r²SCAN predicts that VNi₆Rh₂ in C2/m, No. 12 has a maximum ρλ over the transport axes of 12.7 ×10⁻¹⁶ Ω m² and a spin polarisation of the current of 12 %. r²SCAN gives CuAg₂Au in P4mm, No. 99 a maximum ρλ over the transport axes of 10.3 ×10⁻¹⁶ Ω m². r²SCAN gives Li₇Sn₃ in P2₁/m, No. 11 a maximum ρλ over the transport axes of 45.4 ×10⁻¹⁶ Ω m². r²SCAN predicts that Ti2TaNb3 in P-1 has a maximum ρλ over the transport axes of 10.3 ×10⁻¹⁶ Ω m². r²SCAN gives Y₄BS₃ in Cmmm, No. 65 a maximum ρλ over the transport axes of 27.1 ×10⁻¹⁶ Ω m². r²SCAN gives Cu₄CrTe₄ in I-42m, No. 121 a maximum ρλ over the transport axes of 38.8 ×10⁻¹⁶ Ω m² and a spin polarisation of the current of 23 %. r²SCAN gives BaPtIn₂Ge in I4mm, No. 107 a maximum ρλ over the transport axes of 18.0 ×10⁻¹⁶ Ω m². r²SCAN predicts that Sc₃FeGa₃Ge₂ in P-62m, No. 189 has a maximum ρλ over the transport axes of 105 ×10⁻¹⁶ Ω m². r²SCAN predicts that Ta₂IrGa₃ in P6₃/mmc, No. 194 has a maximum ρλ over the transport axes of 25.5 ×10⁻¹⁶ Ω m². r²SCAN predicts that Nb₃TeS in P2₁/m, No. 11 has a maximum ρλ over the transport axes of 34.2 ×10⁻¹⁶ Ω m². r²SCAN predicts that BaSn in I4₁/amd, No. 141 has a maximum ρλ over the transport axes of 595 ×10⁻¹⁶ Ω m². r²SCAN gives MnNi₂Rh in P4/mmm, No. 123 a maximum ρλ over the transport axes of 7.34 ×10⁻¹⁶ Ω m² and a spin polarisation of the current of 26 %. r²SCAN+rVV10 gives PdTeSe₄ in C2/m, No. 12 a maximum ρλ over the transport axes of 190 ×10⁻¹⁶ Ω m². r²SCAN predicts that Pd₅AgGe₂ in Immm, No. 71 has a maximum ρλ over the transport axes of 18.8 ×10⁻¹⁶ Ω m². r²SCAN predicts that Ta₄AlB in P4/mcc, No. 124 has a maximum ρλ over the transport axes of 23.2 ×10⁻¹⁶ Ω m². r²SCAN predicts that TiRh₅Zn₄ in P4/mmm, No. 123 has a maximum ρλ over the transport axes of 16.3 ×10⁻¹⁶ Ω m². r²SCAN gives ScZr3 in P63/mmc a maximum ρλ over the transport axes of 21.1 ×10⁻¹⁶ Ω m². r²SCAN gives NiPt in P1, No. 1 a maximum ρλ over the transport axes of 12.4 ×10⁻¹⁶ Ω m² and a spin polarisation of the current of 49 %. r²SCAN predicts that TaNi2Au in I-4m2 has a maximum ρλ over the transport axes of 37.0 ×10⁻¹⁶ Ω m² and a spin polarisation of the current of 17 %. r²SCAN predicts that CoAuSe₂ in P2₁/m, No. 11 has a maximum ρλ over the transport axes of 827 ×10⁻¹⁶ Ω m². r²SCAN gives ScZr₂Rh in P4mm, No. 99 a maximum ρλ over the transport axes of 18.2 ×10⁻¹⁶ Ω m² and a spin polarisation of the current of 11 %. r²SCAN predicts that CeIr2Ge2 in P4/nmm has a maximum ρλ over the transport axes of 50.3 ×10⁻¹⁶ Ω m² and a spin polarisation of the current of -22 %. r²SCAN predicts that MoNi₆Pd in P4/mmm, No. 123 has a maximum ρλ over the transport axes of 30.3 ×10⁻¹⁶ Ω m². r²SCAN gives Al₈Ge in I4/mmm, No. 139 a maximum ρλ over the transport axes of 6.63 ×10⁻¹⁶ Ω m². r²SCAN+rVV10 predicts that Ag3IrI2Cl6 in C2/m has a maximum ρλ over the transport axes of 98.2 ×10⁻¹⁶ Ω m². r²SCAN predicts that B19 WIr in Pmma has a maximum ρλ over the transport axes of 9.12 ×10⁻¹⁶ Ω m². r²SCAN predicts that BaRh₁₂Si₆ in R-3m, No. 166 has a maximum ρλ over the transport axes of 18.9 ×10⁻¹⁶ Ω m². r²SCAN gives LaZn2Al2 in I4/mmm a maximum ρλ over the transport axes of 22.7 ×10⁻¹⁶ Ω m². r²SCAN gives PdPtZn₂ in P4/mmm, No. 123 a maximum ρλ over the transport axes of 14.7 ×10⁻¹⁶ Ω m². r²SCAN gives orthorhombic chromium monoboride a maximum ρλ over the transport axes of 13.1 ×10⁻¹⁶ Ω m². r²SCAN gives La₂MgAu₄Sn in P-3m1, No. 164 a maximum ρλ over the transport axes of 19.3 ×10⁻¹⁶ Ω m². r²SCAN gives Sc₃InN₂ in P6₃/mmc, No. 194 a maximum ρλ over the transport axes of 168 ×10⁻¹⁶ Ω m².